Ag3NbSe2S2 (No. 35), electron transport
functional: r2SCAN with spin–orbit coupling
S (300 K, doping 1e+18 cm⁻³): -626 μV/K
S (300 K, doping 1e+19 cm⁻³): -428 μV/K
S (300 K, doping 1e+20 cm⁻³): -237 μV/K
S (300 K, doping 1e+21 cm⁻³): -78 μV/K

double perovskite Ba2InSbO6, p-type transport
functional: r2SCAN with spin–orbit coupling
S (300 K, doping 1e+18 cm⁻³): 738 μV/K
S (300 K, doping 1e+19 cm⁻³): 539 μV/K
S (300 K, doping 1e+20 cm⁻³): 343 μV/K
S (300 K, doping 1e+21 cm⁻³): 156 μV/K

lutetium calcium oxyborate (No. 8), p-type transport
functional: r2SCAN with spin–orbit coupling
remark: The holes are so heavy that they may hop rather than move in bands, which the calculation assumes
S (300 K, doping 1e+18 cm⁻³): 753 μV/K
S (300 K, doping 1e+19 cm⁻³): 555 μV/K
S (300 K, doping 1e+20 cm⁻³): 356 μV/K
S (300 K, doping 1e+21 cm⁻³): 160 μV/K

SrGaGeH (No. 156), electron transport
functional: HSE06 with spin–orbit coupling
S (300 K, doping 1e+18 cm⁻³): -503 μV/K
S (300 K, doping 1e+19 cm⁻³): -307 μV/K
S (300 K, doping 1e+20 cm⁻³): -127 μV/K
S (300 K, doping 1e+21 cm⁻³): -28 μV/K

Sr2Ge3O8 (No. 12), p-type transport
functional: HSE06 with spin–orbit coupling
S (300 K, doping 1e+18 cm⁻³): 762 μV/K
S (300 K, doping 1e+19 cm⁻³): 564 μV/K
S (300 K, doping 1e+20 cm⁻³): 365 μV/K
S (300 K, doping 1e+21 cm⁻³): 166 μV/K

Zn4OF6 (No. 137), p-type transport
functional: r2SCAN with spin–orbit coupling
S (300 K, doping 1e+18 cm⁻³): 761 μV/K
S (300 K, doping 1e+19 cm⁻³): 563 μV/K
S (300 K, doping 1e+20 cm⁻³): 366 μV/K
S (300 K, doping 1e+21 cm⁻³): 184 μV/K

lutetium pyrosilicate (No. 96), electron transport
functional: r2SCAN with spin–orbit coupling
S (300 K, doping 1e+18 cm⁻³): -400 μV/K
S (300 K, doping 1e+19 cm⁻³): -210 μV/K
S (300 K, doping 1e+20 cm⁻³): -66 μV/K
S (300 K, doping 1e+21 cm⁻³): -18 μV/K

HfGeSe (No. 129), p-type transport
functional: r2SCAN with spin–orbit coupling
remark: The undoped crystal's own electrons and holes change the coefficient by 10 μV/K or more up to 10²⁰ per cm³ at 300 K, up to 10²¹ at 600 K and up to 10²¹ at 900 K, and the second set's often at heavier doping and lower temperature too. Those values hang on the overlap, and on giving electrons and holes the same relaxation time. r2SCAN can close a real gap. HSE06 gives these bands no gap
S (300 K, doping 1e+19 cm⁻³): 18 μV/K
S (300 K, doping 1e+20 cm⁻³): 41 μV/K
S (300 K, doping 1e+21 cm⁻³): 42 μV/K

barium strontium oxide Ba2SrO3 (No. 71), electron transport
functional: HSE06 with spin–orbit coupling
S (300 K, doping 1e+18 cm⁻³): -459 μV/K
S (300 K, doping 1e+19 cm⁻³): -270 μV/K
S (300 K, doping 1e+20 cm⁻³): -129 μV/K
S (300 K, doping 1e+21 cm⁻³): -34 μV/K

SrSb2O4 (No. 12), electron transport
functional: r2SCAN with spin–orbit coupling
S (300 K, doping 1e+18 cm⁻³): -613 μV/K
S (300 K, doping 1e+19 cm⁻³): -416 μV/K
S (300 K, doping 1e+20 cm⁻³): -235 μV/K
S (300 K, doping 1e+21 cm⁻³): -106 μV/K

LiInGeO4 (Pnma), electrons
functional: HSE06 with spin–orbit coupling
S (300 K, doping 1e+18 cm⁻³): -357 μV/K
S (300 K, doping 1e+19 cm⁻³): -171 μV/K
S (300 K, doping 1e+20 cm⁻³): -48 μV/K

cesium bismuthide (No. 225), p-type transport
functional: r2SCAN with spin–orbit coupling
remark: The undoped crystal's own electrons and holes change the coefficient by 10 μV/K or more up to 10¹⁸ per cm³ at 600 K and up to 10¹⁹ at 900 K, and the second set's often at heavier doping and lower temperature too. Those values, of which some even have their sign reversed, hang on the gap, and on giving electrons and holes the same relaxation time. r2SCAN usually makes a gap too narrow. HSE06 gives these bands a gap of 0.54 eV
S (300 K, doping 1e+18 cm⁻³): 545 μV/K
S (300 K, doping 1e+19 cm⁻³): 348 μV/K
S (300 K, doping 1e+20 cm⁻³): 166 μV/K
S (300 K, doping 1e+21 cm⁻³): 52 μV/K